First-principles data

Within r2SCAN meta-GGA, a dilute Cu impurity in rock salt titanium monocarbide (remark: it replaces C) is found to have a ΔH_soln (at solute saturation) of 2.46 eV, a volume change of 9.7 Å³ per solute atom and a strongest impurity–vacancy binding energy (vacancy on a neighbouring site) of -0.09 eV. Tl3InNp2S6 (space group C2/m) was studied in r²SCAN+rVV10, where its abs(m_spin) on Np (SOC) equals 3.41 μ_B and its net spin magnetisation including spin-orbit coupling equals 7.72 μB per formula unit. Within r2SCAN meta-GGA, CaLaCu₂Ge₄ (space group #38) is found to have a PDOS(EF) of calcium 3d orbitals per eV per atom of Ca of 0.21, a PDOS(EF) of lanthanum 5d orbitals per eV per atom of La of 0.44, a PDOS(EF) of lanthanum 4f orbitals per eV per atom of La of 0.077, a PDOS(EF) of copper 3d orbitals per eV per atom of Cu of 0.13, a PDOS(EF) of germanium 4s orbitals per eV per atom of Ge of 0.044 and a PDOS(EF) of germanium 4p orbitals per eV per atom of Ge of 0.29. Within r2SCAN meta-GGA, Al in place of Ge or Si at the interface of NiSi0.5Ge0.5(010) on Si0.5Ge0.5(001) (0.81×10¹⁴ per cm²) (remark: the Fermi level reaches a band edge; an idealized interface; this method failed its lab check) is found to have a change in electron barrier height upon doping of 0.01 eV. Within HSE06 hybrid DFT, interstitial La in LaYTe3 (space group Cmcm) (remark: further charges may be stable) is found to have an ε(3+/2+) − Ev of 0.37 eV, an Ec − ε(3+/2+) of 0.20 eV, an ε(2+/+) − Ev of 0.48 eV, an Ec − ε(2+/+) of 0.09 eV, an ε(+/0) − Ev of 0.55 eV and an Ec − ε(+/0) of 0.02 eV. The (310) surface of CaC2 (space group I4/mmm) (ending in CaC2 over CaC2) was studied in r2SCAN meta-GGA, where its surface energy γ equals 0.73 J m-2. c-boron nitride (+1% biaxial strain in the (111) plane) was studied in DFT (PBEsol), where its lowest Γ-point phonon frequency excluding acoustic modes (imaginary reported as negative) equals 1013 1/cm, its average κL at room temperature equals 778.5 W/(m K), its phonon thermal conductivity κph in the plane normal to c at room temperature equals 768.0 W/(m K), its κph ∥ c at room temperature equals 799.7 W/(m K) and its isotropic average of the lattice thermal conductivity tensor at room temperature in the absence of isotopic disorder equals 1634 W/(m K). As measured, unstrained BN (cubic, F-43m) has a thermal conductivity of 740 W/(m K) (296 K) and a thermal conductivity of 6 W/(cm K) (polycrystal). As measured, unstrained BN (zincblende, F-43m) has a thermal conductivity of 7.6 W/(cm K) (298 K). glassy Si₁₈.₅B₁₆.₇Li₁.₉O₆₃ was studied in r²SCAN+rVV10 (remark: a learned potential made the glass; the cells have voids), where its specific heat capacity in the harmonic approximation at 500 K equals 1.08 J g⁻¹ K⁻¹ and its specific heat capacity in the harmonic approximation at 600 K equals 1.17 J g⁻¹ K⁻¹.